At the r2SCAN+rVV10 level, rhombohedral Rb4UNp3S8 [R-3m] shows a shortest U–S distance of 2.82 Å, a shortest Np–S distance of 2.84 Å and a shortest Rb–S distance of 3.32 Å. According to DFT-r2SCAN, tetragonal YCoIrB2 [I-4m2] has a shortest Co–B distance of 2.08 Å, a shortest Ir–B distance of 2.08 Å and a shortest Y–B distance of 2.97 Å. At the DFT-r2SCAN level, tetragonal Zr2TiNbO [P4/mmm] shows a shortest Ti–O distance of 1.99 Å, a shortest Zr–O distance of 2.30 Å and a shortest Zr–Nb distance of 3.04 Å. According to DFT-r2SCAN, V2Ru [P-3m1] has a shortest V–Ru distance of 2.55 Å and a NN V–V separation of 2.57 Å. At the DFT-r2SCAN level, CoSi4 [P3121] shows a shortest Co–Si distance of 2.30 Å. According to DFT-r2SCAN, Sr3Ag2In9 [Immm] has a NN In–In separation of 2.90 Å, a shortest Ag–In distance of 2.91 Å, a shortest Sr–Ag distance of 3.43 Å and a shortest Sr–In distance of 3.46 Å. At the r2SCAN+U level, rhombohedral Ti4V(PO4)6 [R-3] shows a shortest P–O distance of 1.51 Å, a shortest Ti–O distance of 1.87 Å and a shortest V–O distance of 2.19 Å. According to r2SCAN+rVV10, cubic Sr3GeN [Pm-3m] has a shortest Sr–N distance of 2.56 Å and a shortest Sr–Ge distance of 3.63 Å. At the DFT-r2SCAN level, Ag3Sc(PO4)2 [C2/m] shows a shortest P–O distance of 1.52 Å, a shortest Sc–O distance of 2.06 Å and a shortest Ag–O distance of 2.17 Å. At the r2SCAN+rVV10 level, triclinic C15H17NO2S [P-1] shows a shortest H–N distance of 1.02 Å, a shortest C–H distance of 1.08 Å, a NN C–C separation of 1.39 Å and a shortest O–S distance of 1.44 Å. At the DFT-r2SCAN level, tetragonal MgTiRh [P4/nmm] shows a shortest Ti–Rh distance of 2.59 Å and a shortest Mg–Rh distance of 2.76 Å. At the r2SCAN+rVV10 level, C13H22O4 [P-1] shows a shortest H–O distance of 0.98 Å, a shortest C–H distance of 1.09 Å and a shortest C–O distance of 1.39 Å. At the DFT-r2SCAN level, tetragonal Sc3Os2Al [P4/mmm] shows a shortest Sc–Os distance of 2.72 Å and a shortest Sc–Al distance of 2.94 Å. At the DFT-r2SCAN level, tetragonal MgNiRh2 [P4/mmm] shows a shortest Mg–Rh distance of 2.59 Å and a shortest Ni–Rh distance of 2.59 Å. At the DFT-r2SCAN level, rhombohedral Sr3Pt7Zn2 [R-3m] shows a shortest Pt–Zn distance of 2.58 Å, a NN Pt–Pt separation of 2.77 Å, a shortest Sr–Pt distance of 3.20 Å and a shortest Sr–Zn distance of 3.21 Å. At the r2SCAN+rVV10 level, orthorhombic (N2H6)(AsF3)F2 [Ama2] shows a shortest N–H distance of 1.05 Å, a shortest H–F distance of 1.54 Å and a shortest As–F distance of 1.75 Å.